formula; space group; case; theory; tensile surface stress averaged over directions [N/m]
antiperovskite Ba3SnO; Pm-3m; (111) surface plane, top layer a half-occupied layer of O, then Ba3Sn; r2SCAN+rVV10; 0.0
Ca5Ga2N4; Cmce; (001) surface plane, top layer a half-occupied layer of Ca, then CaN; r²SCAN; 0.2
Zr4PSe5; C2/m; (100) surface plane, top layer 2 Se, then Zr; r²SCAN; 0.3
Ba2TiIrO6; Fm-3m; (111) surface plane, top layer a half-occupied layer of Ir, then BaO3; r²SCAN; -2.3